First-principles data

## Zr3Ti2Zn3 [#71]
r2SCAN results
shear modulus: 44.7 GPa
Young's modulus: 118 GPa
Poisson ratio: 0.32
density: 6.43 g/cm³
hydrostatic bulk modulus: 111 GPa
universal anisotropy index: 2.0

## La2TiO5(001) covered by CaIn2P2(0001)
r²SCAN+rVV10 results
work of separation: 1.07 J/m²
shortest distance across: 2.08 Å
interface dipole: 1.22 eV

## Ta–O glass (28.6 at.% Ta and 71.4 at.% O), bismuth dopant on a tantalum site, site average
r2SCAN results
remark: the same calculation in HSE06 failed its lab check; a learned potential made the glass
transition level above valence band (+1/-2): 0.93 eV

## PbSb2Te [#160]
r²SCAN+rVV10 results
density: 7.30 g/cm³
energy above competing phases: 76 meV/atom
cohesive energy: 2.97 eV/atom

## RbMnOSe [#59]
r2SCAN results
states at the Fermi level: 0.12 per eV per atom

## Pb2EuAl3O8 [#224]
r2SCAN results
field gradient Vzz (Pb): -41.8 ×10²¹ V/m²
field gradient's asymmetry (Pb): 0.00
field gradient Vzz (Al): -1.67 ×10²¹ V/m²
field gradient's asymmetry (Al): 0.64
quadrupole coupling size (Al): 5.93 MHz
highest NQR line (Al): 1.67 MHz

## Pnma Ni2Si(101) on I4/mmm RbAgO(110)
r²SCAN+rVV10 results
shortest distance across: 1.67 Å
interface dipole: 3.06 eV

## Cu3AsO4 [#121]
r2SCAN results
plasma frequency: 0.98 eV
rms Fermi velocity: 1.28 ×10⁵ m/s
resistivity times mean free path: 88.7 ×10⁻¹⁶ Ω m²
lowest plasma frequency: 0.90 eV
highest plasma frequency: 1.02 eV
resistivity times mean free path along best axis: 77.4 ×10⁻¹⁶ Ω m²

## EuTiV2O8 [#5], recoil-free γ-ray resonance absorption by europium-151
r2SCAN results
isomer shift against EuF3 (Eu): -9.8 mm/s
quadrupole coupling (Eu): 21.05 mm/s
field gradient Vzz (Eu): 16.7 ×10²¹ V/m²
field gradient's asymmetry (Eu): 0.92

## Cs6SnCl8 [#148]
r²SCAN+rVV10 results
energy above hull: 39 meV/atom
cohesive energy: 3.34 eV/atom
density: 3.54 g/cm³
formation energy with spin-orbit coupling: -2.094 eV/atom

## Ni3InSi2 [P6/mmm]
r2SCAN results
resistivity from phonons at 300 K (in the basal plane): 27.13 μΩ cm
resistivity from phonons at 300 K (along c): 9.684 μΩ cm
electron-phonon coupling constant λ: 0.358
electrons' mean free path at 300 K: 9.560 nm

## Rb2PdI2Br2 [#25]
r²SCAN + SOC results
valence spin splitting: 0.00 meV
conduction spin splitting: 0.00 meV

## C6H2Cl4 [#14]
r²SCAN+rVV10 shifted to the HSE06 gap results
refractive index at long wavelengths: 1.86
electronic permittivity: 3.45
refractive index at 589 nm: 1.91
birefringence at long wavelengths: 0.417
birefringence at 589 nm: 0.468
Abbe number: 22

## Sr2Bi2O5 [#62], (100) facet
r2SCAN results
surface ionization energy: 5.2 eV

## CdPH [#40]
r2SCAN results
electron density of states mass: 0.19 m_e
effective density of conduction states at 300 K: 2.1e+18 per cm³
distance to the next conduction band: 1.86 eV
hole mass: 0.33 m_e
hole density of states mass: 0.52 m_e
effective density of valence states at 300 K: 9.5e+18 per cm³

## BaY2GeN4 [#63]
r2SCAN results
electrons per atom (filled shells, Ge 4p): 1.2
band centre from the valence band top (filled shells, Ge 4p): -3.82 eV
electrons per atom (filled shells, N 2p): 4.3
band centre from the valence band top (filled shells, N 2p): -1.77 eV

## Ba6OSe3S2 [#12]
r²SCAN+rVV10 results
field gradient Vzz (O): -1.15 ×10²¹ V/m²
field gradient's asymmetry (O): 0.79
quadrupole coupling size (O): 0.713 MHz
highest NQR line (O): 0.195 MHz
field gradient Vzz (S): -0.64 ×10²¹ V/m²
field gradient's asymmetry (S): 0.48

## CsCl-type zirconium cobalt
HSE06 results
remark: not the ground state
density of states within about 0.2 eV of the Fermi level: 0.352 states/eV per atom
spin polarisation near the Fermi level: 42.94 %
largest spin moment on one atom: 1.768 μB

## Cr2ZrTi2CP4 [#44]
PET-OMat-S (machine-learned potential) results
volume: 14 Å³/atom

## TlDyTe2 [#166]
HSE06 results
undoped Seebeck coefficient (a, 600 K): 14 μV/K
undoped Seebeck coefficient (a, 900 K): -29 μV/K
undoped Seebeck coefficient (c, 600 K): 779 μV/K
undoped Seebeck coefficient (c, 900 K): 546 μV/K

## Hf3NiIr2Al3 [P-62m]
r2SCAN results
states at the Fermi level: 0.31 per eV per atom

## LaMg3 [#194]
r2SCAN results
field gradient Vzz (La): 5.11 ×10²¹ V/m²
field gradient's asymmetry (La): 0.00
quadrupole coupling size (La): 25.4 MHz
highest NQR line (La): 5.45 MHz
field gradient Vzz (Mg): 0.75 ×10²¹ V/m²
field gradient's asymmetry (Mg): 0.95

## LaGaPoO6 [#163]
r2SCAN results
field gradient Vzz (La): -8.99 ×10²¹ V/m²
field gradient's asymmetry (La): 0.00
quadrupole coupling size (La): 44.8 MHz
highest NQR line (La): 9.60 MHz
field gradient Vzz (Ga): 0.90 ×10²¹ V/m²
field gradient's asymmetry (Ga): 0.00

## AgCdSeF [#129], in the AgPbSeF lattice
TM results
computed band gap: 0.0 eV